Simulation summary

r2SCAN meta-GGA gives NaAgCuF6 in P42nm a heat of formation of -1.9 eV per atom.

r2SCAN+rVV10 with HSE06 band edges gives F-43m InP(111)B on R-3m TlBiS2(0001) a ΔE$_v$ (InP relative to TlBiS$_2$) of 0.214 eV and a ΔE$_c$ (InP relative to TlBiS$_2$) of 1.20 eV.

BEEF-vdW gives W$_3$N in P6$_3$22, No. 182 a DOS within ~0.2 eV of E$_F$ of 0.536 states/eV per atom.

r2SCAN meta-GGA predicts that Mg$_6$Sn$_2$Si in Immm, No. 71 has a frequency of the highest polar LO mode of 315 cm-1.

DFT (PBEsol) gives MgBeGe$_2$As$_3$P in P1, No. 1 an isotropic aggregate V$_P$ of 5.252 km s⁻¹, a S-wave velocity of the polycrystalline material of 2.938 km s⁻¹ and an elastic-constant Debye temperature T$_D$ of 350.9 K.

HSE06+SOC predicts that CB electrons in La$_5$Pb$_3$P in P6$_3$/mcm, No. 193 has a S at carrier concentration 1e+18 cm⁻³ and T = 900 K of -29 μV/K, a S at carrier concentration 1e+19 cm⁻³ and T = 900 K of -31 μV/K, a S at carrier concentration 1e+20 cm⁻³ and T = 900 K of -45 μV/K and a S at carrier concentration 1e+21 cm⁻³ and T = 900 K of -84 μV/K.

r2SCAN meta-GGA gives RuO$_3$ in Pm$\bar{3}$m, No. 221 a heat of formation of -0.7 eV per atom.

r2SCAN meta-GGA gives SrMg$_4$Ag$_2$ in P4$_2$/mnm, No. 136 (remark: metallic, and in good metals electrons carry most of the heat) a Pugh's ratio B/G of 2.16, a longitudinal speed of sound of 4.21 km s⁻¹, a transverse sound velocity of 2.25 km s⁻¹, a Debye-averaged speed of sound of 2.51 km s⁻¹, a Debye characteristic temperature of 260 K and a minimum lattice thermal conductivity of 0.59 W/(m·K).

at 0 K, r2SCAN predicts that Ag$_2$AlBS$_4$ in I$\bar{4}$, No. 82 has a largest linear electro-optic coefficient at constant strain of 1.89 pm/V, a best-direction ratio of clamped n³r to the dielectric constant along the field of 3.31 pm/V and a largest n³r at constant strain of 28.0 pm/V.

r2SCAN meta-GGA gives Cr$_3$NiN in P$\bar{4}$m2, No. 115 a DOS within ~0.4 eV of E$_F$ of 1.153 states/eV per atom, an isotropic shear modulus μ (Hill approximation) of 83.03 GPa, an E$_{VRH}$ of 226.7 GPa, a C$_{11}$ of 505.5 GPa, a C$_{12}$ of 183.4 GPa and a C$_{13}$ of 166.1 GPa.

r2SCAN+U predicts that Y2MgNiO6 in R-3 has an Y 4d PDOS per atom integrated over occupied states of 1.2, an occupied Y 4d band centre relative to the VBM of -2.66 eV, a Ni 3d PDOS per atom integrated over occupied states of 7.9, an occupied Ni 3d band centre relative to the VBM of -3.79 eV, an O 2p PDOS per atom integrated over occupied states of 5.0 and an occupied O 2p band centre relative to the VBM of -2.28 eV.

r2SCAN meta-GGA predicts that Ti$_{45}$Se$_{16}$ in C2/m, No. 12 has a G-modulus of 69.8 GPa, a Young's modulus (Y) of 177 GPa, a Poisson's ratio (μ) of 0.27, a D$_{calc}$ of 5.65 g/cm3, a bulk modulus (K) of 128 GPa and an elastic anisotropy (universal index) of 0.20.

r2SCAN meta-GGA gives NaYVO$_4$F in C2/m, No. 12 an energy above the convex hull of 37 meV atom⁻¹, an atomization energy per atom of 5.93 eV per atom and a D$_{calc}$ of 3.86 g/cm3.

r2SCAN meta-GGA predicts that ScFeZn$_{11}$ in C2/m, No. 12 has a C$_{46}$ of -4.3 GPa.

r2SCAN meta-GGA predicts that Pd$_2$PtCu$_5$ in I4/mmm, No. 139 has a spectral reflectance R(λ) at 450 nm of 57 %, a spectral reflectance R(λ) at 550 nm of 65 %, a spectral reflectance R(λ) at 633 nm of 68 % and a spectral reflectance R(λ) at 650 nm of 68 %.

r2SCAN meta-GGA predicts that NaHfO(PO$_4$) in C2/c, No. 15 has an EFG tensor eigenvalue V$_{zz}$ for Na of -2.29 ×10²¹ V/m², a Na quadrupolar asymmetry parameter η$_Q$ of 0.45, a Na quadrupolar coupling magnitude of 5.76 MHz, a highest-frequency Na NQR line of 2.97 MHz, an EFG tensor eigenvalue V$_{zz}$ for Hf of -52.5 ×10²¹ V/m² and a Hf quadrupolar asymmetry parameter η$_Q$ of 0.29.

r2SCAN meta-GGA gives Y5Ru4Ga in P4/mmm a mean atomic volume of 20 Å3/atom.

r2SCAN meta-GGA gives La$_2$Pt$_4$CuZn$_3$ in P$\bar{4}$m2, No. 115 a worst-axis resistivity scaling figure of merit ρ$_0$ × λ of 24.0 ×10⁻¹⁶ Ω m².

r2SCAN+rVV10 gives Hg$_2$In$_2$Cl$_3$ in P$\bar{1}$, No. 2 a shortest In–Cl bond length of 2.71 Å and a NN Hg–Hg separation of 2.81 Å.

r2SCAN meta-GGA predicts that CoCu$_7$ in P2/m, No. 10 has a DOS within ~0.4 eV of E$_F$ of 0.402 states/eV per atom, a spin polarization around the Fermi energy of -30.19 % and a maximum site-projected spin moment of 1.841 μ_B.

r2SCAN meta-GGA gives a dilute Fe solute in Zr3GaC2 in P63/mmc (remark: it replaces Ga) an enthalpy of solution at saturation of 1.57 eV, a change in volume on solute incorporation of -1.9 Å³ per solute atom and a μ$_{solute}$ of 3.0 μ_B.

r2SCAN meta-GGA gives BaNi$_3$Si$_2$ in C2/m, No. 12 a hyperbolic bandwidth of 0.00 eV and an absorptive part ε$_2$ of the interband dielectric function averaged from 800 to 2500 nm of 34.

r2SCAN meta-GGA gives Sr$_7$Au$_3$ in P6$_3$mc, No. 186 an Im ε$_{inter}$ at ħω = 3 eV of 2.3 and an Im ε$_{inter}$ at ħω = 5 eV of 3.8.

DFT (PBEsol) gives ordered Hf$_{0.8}$Zr$_{0.2}$C in I4/m, No. 87 a mean atomic volume of 12 Å3/atom.